Simulation summary

* Mg4ZrSnO8 (space group P2/m): r²SCAN unit-cell volume 157.8 Å³, number of formula units Z 1, volume per atom 11.27 Å³
* trigonal GaAl₂N₃ (space group P3m1, no. 156): CHGNet 0.3.0 (machine-learned potential) volume of the unit cell 131.6 Å³, number of atoms in the cell 12
* rock-salt CaS (space group Fm-3m): GGA-PBE unit cell volume (Z = 4) 186.9 Å³
* hexagonal Cd₃B₂Sn₃C₂ (space group P6̄m2, no. 187): PET-OMAD-S (machine-learned potential) unit-cell volume (10 atoms) 174.9 Å³
* tetragonal LaZnSbO (space group P4/nmm, no. 129): r²SCAN cell volume V 171.6 Å³, number of atoms in the cell 8
* hexagonal TaNbC₂ (space group P6̄, no. 174): GGA-PBEsol cell volume V 143.2 Å³, number of formula units Z 3
* orthorhombic Re₃Ru₅ (space group Pmm2, no. 25): MACE-MPA-0 (machine-learned potential) unit-cell volume 114.4 Å³, number of formula units Z 1
* TmFe2Ni (space group P63/mmc): GGA-PBE volume of the conventional unit cell 353.8 Å³, number of formula units Z 6
* tetragonal CdSn₄SeTe₄ (space group I4mm, no. 107): GGA-PBE volume of the conventional unit cell (20 atoms) 621.8 Å³
* CdHg2SSe2 (space group Cmc21): HSE volume of the conventional unit cell (24 atoms) 674.4 Å³
* cubic Pd₁₀Pt₁₂Cu₅ (space group F4̄3m, no. 216): GGA-PBEsol conventional cell volume (Z = 4) 1539 Å³, volume per atom 14.25 Å³
* MgScCuZn (space group F-43m): GGA-PBEsol volume of the conventional unit cell 261.5 Å³, number of atoms in the cell 16
* RuRhGa2 (space group P4/mmm): r2SCAN+rVV10 volume of the unit cell (Z = 1) 53.49 Å³
* tetragonal CaAgZnSi₂ (space group I4̄m2, no. 119): r²SCAN cell volume 184.0 Å³, number of atoms in the cell 10
* triclinic ordered BiSb₁.₅P₁.₅ (space group P1, no. 1): r2SCAN+rVV10 unit-cell volume 1813 Å³, number of atoms in the cell 64
* orthorhombic Ca₂PN₃ (space group Cmc2₁, no. 36): SevenNet-0 (machine-learned potential) unit cell volume (Z = 4) 335.9 Å³